Simulation summary

With the learned potential PET-MAD, at its own relaxed structure and not DFT's, we obtain for Hf2Al5Si3 (hafnium aluminum silicide) (Cmcm) a mean atomic volume of the MLFF-optimized structure of 18.06 Å³ per atom, a formation energy from a machine learning potential at its own optimized geometries of -0.206 eV/atom and a ML-potential decomposition energy (negative if stable, all structures relaxed with the same potential) of 140 meV atom⁻¹.